Computed values

1. CaTiVIr2 (No. 119): DFT-r2SCAN incompressibility 149 GPa
2. Y4InC2Bi (No. 187): DFT-r2SCAN bare Drude plasma energy 3.96 eV, smallest principal value of unscreened ħω_p 0.30 eV, lowest volume plasmon energy Ep 13.34 eV, quasi-static Q_LSPR (−ε1/ε2) at 633 nm 0.01, solar absorptance of an opaque sample 49 %, visible transmittance T_vis at a film thickness of 10 nm 40 %
3. Zr3Ge0.5As0.5 (P42/n), random alloy: DFT-r2SCAN mixing energy -3.3 meV/atom, enthalpic interaction parameter -0.052 eV per shared site, D_calc 6.89 g/cc, V/V_Vegard − 1 0.0 %
4. CdGeTeO6 (No. 149): SevenNet-l3i5 (machine-learned potential) lowest zone-centre optic mode frequency (negative when imaginary) 111.3 cm⁻¹
5. YPd2Ge2 (No. 139), (101) surface, terminated by half a plane of Y over Pd: DFT-r2SCAN perpendicular relaxation of the outermost yttrium atoms away from the slab's central plane -0.49 angstrom
6. cubic BP(111)B/hexagonal BN(0001) interface: r2SCAN+rVV10 ideal work of separation 0.34 J m⁻², shortest interatomic distance across the interface 3.00 angstrom, interfacial dipole 0.43 eV
7. KAmSiS4 (P21): DFT-HSE06 theoretical electronic band gap 2.11 eV
8. Ag2CdSiTe2Se2 (C2), Cd vacancy, in the growth that favours it most: r2SCAN+rVV10 with HSE06 band edges defect formation energy at the valence band maximum (q = 0) 1.68 eV, defect formation energy at the valence band maximum (q = -1) 1.77 eV, defect formation energy at the valence band maximum (q = -2) 2.15 eV